DFT results

Crystal, Space group, System, Method, Remark, Result
Ti2InN0.5C0.5, P63/mmc, random alloy, r2SCAN, -, mixing enthalpy -16.9 meV atom⁻¹; interaction parameter Ω -0.270 eV per shared site; mass per unit volume 6.33 g/cm³; relative volume of mixing ΔV_mix/V_Vegard 0.1 %
orthorhombic Mn₂FeAl, "Imm2, #44", -, r2SCAN, "metallic, and in good metals electrons carry most of the heat", "K/G 1.35; longitudinal elastic wave velocity (v_l) 5.80 km s⁻¹; shear-wave speed c_s 3.54 km s⁻¹; average sound velocity 3.91 km s⁻¹; κ_L,min 1.3 W m-1 K-1"